Calculated properties

Q: What does r²SCAN give for GaAl3Sb4O16 (space group C2)?
A: The unit cell volume is 489.5 Å³ and the number of atoms in the cell is 48.

Q: What does r²SCAN give for SrNi10P6 (space group Pnma)?
A: The unit cell volume is 882.6 Å³, the number of formula units Z is 4 and the volume per atom is 12.98 Å³.

Task: estimate the r²SCAN result for Tl12PtAc4 (space group Im-3m).
Answer: unit cell volume 1003 Å³ and number of atoms in the cell 34

Task: estimate the PET-OMat-S (machine-learned potential) result for CuPt-ordered GaInP2.
Answer: unit cell volume (hexagonal axes, 12 atoms) 283.7 Å³